{"compound": "trigonal Ge2Sb2Te5 (0001) covered by orthorhombic BaCu2Se2 (101)", "method": "r2SCAN+rVV10", "work of separation [J/m²]": 0.398, "shortest distance across [Å]": 2.66}
{"compound": "BeSiAsP", "space_group": "Cc, #9", "system": "missing beryllium atom", "method": "r2SCAN with HSE06 band edges", "remark": "further charges may be stable", "transition level above valence band (-1/-2) [eV]": 0.74, "transition level below conduction band (-1/-2) [eV]": 0.97}
{"compound": "HfZrO4", "space_group": "Pc, #7", "system": "magnesium–hydrogen defect pair (Mg_{Hf}–H_{i}), atomically ordered alloy", "method": "HSE06 hybrid DFT", "transition level above valence band (-1/-3) [eV]": 4.43, "transition level below conduction band (-1/-3) [eV]": 1.15}
{"compound": "Pt2SiS2", "space_group": "Pbcn", "system": "(120) surface", "method": "r2SCAN meta-GGA", "surface energy [J/m²]": 0.80}
{"compound": "sigma-phase Nb2Al", "system": "600 K", "method": "r2SCAN meta-GGA", "remark": "metallic, and in good metals electrons carry most of the heat; the lattice part leaves out scattering by electrons, so may be too high", "lattice thermal conductivity [W/(m K)]": 8.5, "isotopically pure lattice thermal conductivity [W/(m K)]": 8.5, "lattice thermal conductivity in 100 nm grains [W/(m K)]": 5.5, "lattice thermal diffusivity [mm²/s]": 3.6, "isochoric heat capacity [MJ/(m³ K)]": 2.37, "heat capacity weighted anharmonic linewidth percent of frequency": 1.5}
{"compound": "Ca2ZrO4", "space_group": "Pbam, #55", "system": "bromine interstitial defect", "method": "r2SCAN, against HSE06's band edges", "defect's donor level, below the conduction-band bottom [eV]": 3.42, "defect's acceptor level, above the valence-band top [eV]": 2.05, "defect's deepest level, from the nearer band edge [eV]": 2.05}
{"compound": "Tl4La3NpS8", "space_group": "R-3m, #166", "method": "r2SCAN+rVV10 shifted to the HSE06 gap", "refractive index at 589 nm (across c)": 2.77, "refractive index at 589 nm (along c)": 2.64}
{"compound": "Ge2S3", "space_group": "R-3", "method": "r2SCAN+rVV10", "computed least direct gap [eV]": 2.15}